Within r2SCAN+rVV10 shifted to the HSE06 gap, monoclinic In3 Pa1 Se6 Sr2 (C2/m) is found to have a calculated optical absorption onset relative to Eg of 0.55 eV, a photon energy hν at the 10 per micron onset of direct absorption of 2.55 eV, a direct absorption coefficient at 589 nm of 0.20 per μm and a theoretical maximum power conversion efficiency of a 0.5 μm thick solar cell from direct absorption of 13.7 %.
KCaZnF6 (Imma) was studied in r2SCAN shifted to the HSE06 gap, where its calculated optical absorption onset relative to Eg equals 0.04 eV, its photon energy hν at the 10 per micron onset of direct absorption equals 2.12 eV and its theoretical maximum power conversion efficiency of a 0.5 μm thick solar cell from direct absorption equals 21.7 %.
monoclinic Cl5 K1 Pu1 (C2/c) was studied in r2SCAN+rVV10 shifted to the HSE06 gap, where its calculated optical absorption onset relative to Eg equals 0.18 eV, its photon energy hν at the 10 per micron onset of direct absorption equals 4.02 eV, its direct absorption coefficient at 589 nm equals 0.00 per μm and its theoretical maximum power conversion efficiency of a 0.5 μm thick solar cell from direct absorption equals 7.6 %.
triclinic ordered SI₀.₅Cl₀.₅ (P-1) was studied in r2SCAN+rVV10 shifted to the HSE06 gap, where its calculated optical absorption onset relative to Eg equals 0.20 eV, its photon energy hν at the 10 per micron onset of direct absorption equals 2.90 eV, its direct absorption coefficient at 589 nm equals 0.00 per μm and its theoretical maximum power conversion efficiency of a 0.5 μm thick solar cell from direct absorption equals 16.2 %.